Calculated properties

| crystal | space group | theory | remark | result |
|---|---|---|---|---|
| hexagonal Eu7H12Br2 | P-6, No. 174 | r2SCAN | - | total magnetic moment 49.00 μB per formula unit |
| monoclinic FeIr4 | C2/m, No. 12 | optB88-vdW | - | total spin moment 0.00 μB per formula unit |
| Li4Zn3S5 | P-4m2 | r2SCAN | - | total magnetic moment 0.00 μB per formula unit |
| hexagonal PdCd2Ga | P63/mmc, No. 194 | r2SCAN | - | net magnetic moment 0.00 μB/formula unit |
| tetragonal Ba2OSe | P4/nmm, No. 129 | r2SCAN | - | net magnetic moment 0.00 μB/formula unit |
| YSeI | Pmmn | rev-vdW-DF2 | - | total spin moment per formula unit 0.00 μB |
| Be2GeSiN4 | I-42m | r2SCAN | - | total magnetic moment 0.00 μB/formula unit |
| trigonal CsMoSO6 | P312, No. 149 | r2SCAN | another spin order may be lower | magnetic moment per formula unit 1.00 μB |
| monoclinic Co2Ge3O8 | C2/m, No. 12 | r²SCAN+rVV10 | other calculations of this phase find no net moment | total magnetic moment 6.00 μB/formula unit |
| tetragonal U2RuC2 | I4/mmm, No. 139 | PBEsol+SOC | - | magnetic moment 0.14 μB/formula unit |
| orthorhombic VNiRhIr | Pmmm, No. 47 | r2SCAN | - | total magnetic moment 0.63 μB/formula unit |
| LiV3N4 | P63/mmc | r2SCAN | the magnetic order is undecided | magnetic moment 0.00 μB per formula unit |